Computed values

WTeO6 (R-3, no. 148)
functional: r²SCAN
theoretical gap's slope with the logarithm of the volume: -3.77 eV
gap's slope with pressure: 53.3 meV per GPa